stannite-type Cu2MnSnS4 by r²SCAN → gap slope with pressure 27.3 meV/GPa, calculated gap slope with log volume -1.98 eV, calculated least direct gap slope with log volume -1.98 eV, log moment slope with log volume 0.09, hydrostatic bulk modulus 72.5 GPa
BiCuSF2 (Cmcm) by r²SCAN → gap slope with pressure -20.3 meV/GPa, calculated gap slope with log volume 0.73 eV, calculated least direct gap slope with log volume 0.73 eV, hydrostatic bulk modulus 36.3 GPa
ZnTiSiO5 (Cc) by r²SCAN → gap slope with pressure -12.5 meV/GPa, calculated gap slope with log volume 1.59 eV, calculated least direct gap slope with log volume 1.56 eV, hydrostatic bulk modulus 127 GPa
AgCuGeSe3 (Cc) by r²SCAN → gap slope with pressure -0.2 meV/GPa, calculated gap slope with log volume 0.01 eV, calculated least direct gap slope with log volume 0.35 eV, hydrostatic bulk modulus 58.8 GPa
RbAu (Pm-3m) by r²SCAN → gap slope with pressure -161 meV/GPa, calculated gap slope with log volume 2.57 eV, calculated least direct gap slope with log volume 3.23 eV, hydrostatic bulk modulus 15.9 GPa
BiSb3S6 (P21/m) by r²SCAN+rVV10 → gap slope with pressure -71.3 meV/GPa, calculated gap slope with log volume 2.28 eV, calculated least direct gap slope with log volume 2.08 eV, hydrostatic bulk modulus 32.0 GPa
LuSb2O4Cl (P4/mmm) by r²SCAN → gap slope with pressure -21.3 meV/GPa, calculated gap slope with log volume 1.65 eV, calculated least direct gap slope with log volume 2.36 eV, hydrostatic bulk modulus 77.7 GPa
TlNbB2O6 (Pna21) by r²SCAN → gap slope with pressure -4.0 meV/GPa, calculated gap slope with log volume 0.15 eV, hydrostatic bulk modulus 37.7 GPa
Bi2InTaO7 (Imma) by r²SCAN → gap slope with pressure -6.5 meV/GPa, calculated gap slope with log volume 1.04 eV, calculated least direct gap slope with log volume 1.04 eV, hydrostatic bulk modulus 161 GPa
Ca6Bi3As (P21/c) by r²SCAN+rVV10 → gap slope with pressure 42.0 meV/GPa, calculated gap slope with log volume -1.37 eV, calculated least direct gap slope with log volume -1.37 eV, hydrostatic bulk modulus 32.6 GPa
Gd2NiO4 (I4/mmm) by r²SCAN+U → gap slope with pressure -34.2 meV/GPa, calculated gap slope with log volume 5.87 eV, calculated least direct gap slope with log volume 2.11 eV, log moment slope with log volume 0.03, hydrostatic bulk modulus 172 GPa
SbO(AsO4) (C2/c) by r²SCAN → gap slope with pressure 79.4 meV/GPa, calculated gap slope with log volume -6.37 eV, calculated least direct gap slope with log volume -6.37 eV, hydrostatic bulk modulus 80.2 GPa
MnGeS4 (C2/m) by r²SCAN+rVV10 → gap slope with pressure -164 meV/GPa, calculated gap slope with log volume 4.50 eV, calculated least direct gap slope with log volume 5.16 eV, log moment slope with log volume 0.22, hydrostatic bulk modulus 27.3 GPa
C7H6N4NiS2 (P21/c) by r²SCAN+rVV10 → gap slope with pressure 49.5 meV/GPa, calculated gap slope with log volume -0.80 eV, log moment slope with log volume -0.02, hydrostatic bulk modulus 16.2 GPa
Al3AsTe3 (Cm) by r²SCAN+rVV10 → gap slope with pressure -2.5 meV/GPa, calculated gap slope with log volume 0.11 eV, hydrostatic bulk modulus 43.5 GPa
KIn5S8 (C2/m) by r²SCAN → gap slope with pressure 80.2 meV/GPa, calculated gap slope with log volume -3.37 eV, calculated least direct gap slope with log volume -5.05 eV, hydrostatic bulk modulus 42.1 GPa
Cu2MgTiS4 (I-42m) by r²SCAN → gap slope with pressure 8.5 meV/GPa, calculated gap slope with log volume -0.66 eV, calculated least direct gap slope with log volume -0.66 eV, hydrostatic bulk modulus 77.5 GPa
Cs3Gd(PO4)2 (P21) by r²SCAN → gap slope with pressure 69.9 meV/GPa, calculated gap slope with log volume -2.77 eV, calculated least direct gap slope with log volume -2.86 eV, log moment slope with log volume 0.00, hydrostatic bulk modulus 39.7 GPa
Fr2TeBr4Cl2 (I4/mmm) by r²SCAN+rVV10 → gap slope with pressure -157 meV/GPa, calculated gap slope with log volume 2.29 eV, calculated least direct gap slope with log volume 1.22 eV, hydrostatic bulk modulus 14.6 GPa
CaAl2O4 (P63) by r²SCAN → gap slope with pressure 53.8 meV/GPa, calculated gap slope with log volume -4.38 eV, calculated least direct gap slope with log volume -4.38 eV, hydrostatic bulk modulus 81.3 GPa
C15H11ClO2 (P-1) by r²SCAN+rVV10 → gap slope with pressure -90.6 meV/GPa, calculated gap slope with log volume 1.19 eV, calculated least direct gap slope with log volume 1.00 eV, hydrostatic bulk modulus 13.2 GPa
CuCoS2 (R-3m) by r²SCAN → gap slope with pressure -13.3 meV/GPa, calculated gap slope with log volume 1.37 eV, calculated least direct gap slope with log volume 0.00 eV, hydrostatic bulk modulus 103 GPa
TiO(SO4)·H2O (P212121) by r²SCAN → gap slope with pressure 25.7 meV/GPa, calculated gap slope with log volume -0.84 eV, calculated least direct gap slope with log volume -1.01 eV, hydrostatic bulk modulus 32.7 GPa
CaAl2S4 (Fddd) by r²SCAN → gap slope with pressure -43.5 meV/GPa, calculated gap slope with log volume 2.02 eV, calculated least direct gap slope with log volume 1.74 eV, hydrostatic bulk modulus 46.4 GPa